DFT results

With r²SCAN+rVV10 with HSE06 band edges, we obtain for O on the Cl site (O_Cl) in ScOCl (scandium oxide chloride) (Pmmn) a zero phonon line (electron capture at charge 0) of 4.38 eV, a relaxation energy (electron capture at charge 0) of 1.58 eV, a mean phonon energy (electron capture at charge 0) of 54 meV, a lower bound on the Huang Rhys factor (electron capture at charge 0) of 29.3, a classical barrier to nonradiative capture (electron capture at charge 0) of 1.24 eV and an emission peak if radiative (electron capture at charge 0) of 2.80 eV. With r2SCAN meta-GGA, we obtain for Y₃PdSi₃ (C2/m) a colour CIELAB (L*) of 72, a colour CIELAB (a*) of 0.00, a colour CIELAB (b*) of 0.00 and a colour CIELAB (C*) of 0.00. With r2SCAN meta-GGA, we obtain for Sr2Cu3AgAs4 (P-4m2) an elastic constant (C11) of 110 GPa, an elastic constant (C12) of 58.8 GPa, an elastic constant (C13) of 64.8 GPa, an elastic constant (C33) of 116 GPa, an elastic constant (C44) of 43.5 GPa and an elastic constant (C66) of 27.0 GPa. Calculations on Ba₂CrS₃ (Pnma) with r²SCAN+rVV10 yield a bulk modulus of 46 GPa. With r²SCAN+rVV10, we obtain for Cs₂AgYbCl₆ (Fm3̄m) a volume of 29.2 Å³/atom. With r2SCAN meta-GGA, we obtain for LaHfFe₂ (Pmm2) a calculated band gap of 0.00 eV. Calculations on a (001)-oriented LuNiAl₂ surface (Cmcm) (6.8 Å film) with r²SCAN+rVV10 yield a density of states within about 0.2 eV of the Fermi level of 0.669 states/eV per atom. With HSE06 hybrid DFT, we obtain for La on the Zr site (La_Zr) in non-crystalline ZrSiO (atomic ratio Zr:Si:O = 16.7:16.7:66.7) (mean over sites) (remark: this method missed its lab check; a learned potential made the glass) a vertical level above valence band (charge 0 to -1) of 3.34 eV, a vertical level below conduction band (charge 0 to -1) of 2.22 eV, a vertical level above valence band (charge -1 to 0) of 0.14 eV and a vertical level below conduction band (charge -1 to 0) of 5.43 eV.